Formula, Space group, Method, Unscreened intraband plasma energy [eV], Lowest plasmon frequency [eV], −ε′/ε″ (633 nm), Percentage of solar radiation absorbed by an opaque slab [%], Luminous transmittance of a 10 nm thick film [%], Mean imaginary part of the interband dielectric function from 800 to 2500 nm
CmAg5, F-43m, r2SCAN, 3.85, 9.43, 0.67, 34, 32, 45